DFT results

1. CCuSr in No. 59: r2SCAN net moment 0.00 μB/atom